DFT results

We ran r2SCAN+rVV10 with HSE06 band edges on the Ge$_{\mathrm{Sb}}$ defect in Ge1 Sb2 Te4 [No. 160] (Wyck. 3a, frac. coords. 0 0 0.57, most defect-favoring growth limit) (remark: Its formation energy is below zero at every Fermi level, so either the crystal takes up this defect in bulk, or a competing phase that would limit it isn't listed) and found that its formation energy with Fermi level at valence band top (charge 0) is -0.16 eV and its formation energy with Fermi level at valence band top (charge -1) is -0.16 eV.
We ran HSE06+SOC on negative charge carriers (e⁻) in B1 Ba1 O4 Sb1 [No. 62] and found that its highest power factor over relaxation time (300 K) is 14 ×10¹⁰ W/(m K² s), its highest power factor over relaxation time (600 K) is 33 ×10¹⁰ W/(m K² s) and its highest power factor over relaxation time (900 K) is 46 ×10¹⁰ W/(m K² s).
We ran r2SCAN+SOC on hole transport in kuksite (Pb$_3$Zn$_3$(TeO$_6$)(PO$_4$)$_2$) (remark: The holes are so heavy that they may hop rather than move in bands, which the calculation assumes) and found that its Seebeck coefficient at 300 K (doping 1e+18 per cm³) is 734 μV/K, its Seebeck coefficient at 300 K (doping 1e+19 per cm³) is 535 μV/K, its Seebeck coefficient at 300 K (doping 1e+20 per cm³) is 338 μV/K and its Seebeck coefficient at 300 K (doping 1e+21 per cm³) is 145 μV/K.
When Ge1 O4 Si1 [No. 4] (superlattice, 2/2 stacking) is calculated with PBEsol (remark: doubtful), the hole mass (harmonic mean over directions) is 2.728 m_e.
When S1 Se5 V1 Zr2 [No. 156] is calculated with r2SCAN+D3(BJ), the magnetic moment is 0.1 μB per atom.
We ran r2SCAN+rVV10 with HSE06 band edges on the As$_{\mathrm{i}}$ defect in As2 Ba1 Sr2 [No. 164] (at the allowed chemical potentials that minimize its formation energy) and found that its formation energy with Fermi level in mid gap is 2.28 eV.
When Ti2Ag [I4/mmm] (-1% uniaxial strain along [100]) is calculated with EAM (force field), the volume is 18 Å³ per atom.
We ran HSE12+SOC on Ca3 Mg1 N1 [No. 221] and found that its lowest optical phonon at the zone centre (negative if imaginary) is 163.9 cm⁻¹.
When Al1 Zr2 [No. 140] (uniaxial strain ε = +1.5% along [100]) is calculated with EAM (force field) (remark: without LO-TO splitting), the highest zone-center phonon is 360 cm⁻¹.
When As1 In1 is calculated with HSE06+D3, the calculated least direct gap is 0.60 eV, the calculated band gap with spin-orbit coupling is 0.47 eV, the density is 5.76 g/cm³ and the energy above competing phases is -219 meV/atom. Experimentally, As1 In1 (F-43m) has a band gap of 0.35 eV (300 K), a band gap of 0.35 eV (298 K) and a density of 5.66 g/cm³ (sphalerite).
We ran r2SCAN+rVV10 on P4 Si1 Sr4 [No. 137] (T = 300 K) and found that its lattice thermal conductivity (a) is 4.2 W/(m K), its lattice thermal conductivity (b) is 4.2 W/(m K) and its lattice thermal conductivity (c) is 4.3 W/(m K).
When Cu3 Ge18 O32 [No. 8] is calculated with r2SCAN, from the Fermi surface, the mean plasma frequency is 1.89 eV.